DFT results

Within r2SCAN+D3(BJ)-ATM, vanadium-site lithium in tetragonal MgV₂O₄ (I4₁/amd, No. 141) (1 in 8) (remark: doubtful: the reference from which the result counts may be unsound) is found to have an energy of substitution of 0.27 eV.

Within PET-MAD-S 1.6 (machine-learned potential), magnesium-site lead (14-fold site) in tetragonal Mg₃La₄Ge (P4/mmm, No. 123) (1 in 12) is found to have an energy of substitution of -1.40 eV.

Zirconium-site titanium (site 2 of 3) in trigonal Zr₂S₃ (P3̄1c, No. 163) (1 in 16) was studied in LDA (remark: doubtful: it includes the strain energy of another functional's geometry), where its energy of substitution equals 0.33 eV.

Tin-site indium (7-fold site) in orthorhombic Pt₃Sn₂ (Cmcm, No. 63) (1 in 12) was studied in PET-MAD-S 1.6 (machine-learned potential), where its energy of substitution equals 0.10 eV.